When hydrogen silsesquioxane [P321] is calculated with r2SCAN meta-GGA, the unit cell volume is 107.0 Å³, the number of formula units Z is 1 and the volume per atom is 15.29 Å³.
We ran PBE0 on rocksalt calcium sulfide [Fm3̄m] and found that its unit cell volume is 184.8 Å³, its number of formula units Z is 4 and its volume per atom is 23.10 Å³.
When AlGa3As2P2 [Cmm2] is calculated with DFT (PBEsol), the unit cell volume is 342.7 Å³ and the number of formula units Z is 2.
When Cr1 N3 W2 [P6̄m2] is calculated with DFT (PBE) (remark: not the ground state), the unit cell volume is 59.31 Å³ and the number of formula units Z is 1.
We ran SevenNet-l3i5 (machine-learned potential) on Mg3 O5 Zn2 [C2/m] and found that its unit cell volume is 197.3 Å³, its number of formula units Z is 2 and its volume per atom is 9.864 Å³.
We ran DFT (PBE) on HfTiS4 [Pc] and found that its unit cell volume is 231.4 Å³ and its number of atoms in the cell is 12.
We ran r2SCAN meta-GGA on In2 Pt9 Sb1 [P4/mmm] and found that its unit cell volume (12 atoms) is 195.5 Å³.
When Ca2 I1 N1 [R3̄m] is calculated with DFT (PBEsol), the unit cell volume (hexagonal axes, 12 atoms) is 264.2 Å³.
When BeMgO2 [P3m1] is calculated with AM05, the unit cell volume is 38.65 Å³, the number of formula units Z is 1 and the volume per atom is 9.663 Å³.
When TaPt2Se3Te3 [Cm] is calculated with MACE-MPA-0 (machine-learned potential), the unit cell volume (18 atoms) is 482.0 Å³.
We ran r2SCAN+rVV10 on Cu2 Mg1 S1 Se3 Si1 [Pmn2₁] and found that its unit cell volume is 333.4 Å³ and its number of atoms in the cell is 16.
We ran r2SCAN+rVV10 on Mo1 Nb2 Se4 Te2 [P3m1] and found that its unit cell volume is 218.5 Å³ and its number of atoms in the cell is 9.